Calculated properties

orthorhombic Pd₅Mg(001) slab (space group Cmmm, no. 65), outermost layer 3 Pd, subsurface MgPd₂
functional: DFT (r2SCAN)
electron work function: 4.98 eV

hexagonal Ga₃NiRh₂Hf₃(10-10) slab (space group P-62m, no. 189), t_film = 18.4 Å
functional: hybrid DFT (HSE06)
electron work function: 4.02 eV

tetragonal Al₈Cu₄Er(110) slab (space group I4/mmm, no. 139), outermost layer a half-occupied layer of Al, subsurface ErCu₂
functional: DFT (r2SCAN)
electron work function: 4.00 eV

AgCuPSe4 (space group I-4), (101) surface, ending in Se over Cu
functional: r2SCAN+rVV10
electron work function: 5.58 eV

tetragonal Nb₂GeSiSb₂(100) slab (space group P-4m2, no. 115), outermost layer a half-occupied layer of NbGeSb, subsurface NbSiSb
functional: DFT (r2SCAN)
electron work function: 4.49 eV

hexagonal Pt₃Y₅(0001) slab (space group P6₃/mcm, no. 193), outermost layer Y₃Pt₃, subsurface 2 Y
functional: DFT (r2SCAN)
electron work function: 3.34 eV

orthorhombic Fe₃N(001) slab (space group C222₁, no. 20), outermost layer N, subsurface 3 Fe
functional: DFT (r2SCAN)
electron work function: 5.45 eV

orthorhombic Pd₅Sc₆(011) slab (space group Immm, no. 71)
functional: DFT (r2SCAN)
electron work function: 3.16 eV

monoclinic GeAsTe₃(10-1) slab (space group P2₁/m, no. 11), outermost layer Te, subsurface Te and Ge
functional: r2SCAN+rVV10
electron work function: 4.92 eV

covellite CuS(0001) slab (space group P6₃/mmc, no. 194), outermost layer Cu, subsurface S
functional: DFT (r2SCAN)
electron work function: 3.72 eV

GaTa₂C MAX phase(10-10) slab, outermost layer a half-occupied layer of C, subsurface Ta₂Ga
functional: DFT (r2SCAN)
electron work function: 4.64 eV

BaMg10Ag2 (space group Fmmm), (110) surface
functional: DFT (r2SCAN)
electron work function: 3.35 eV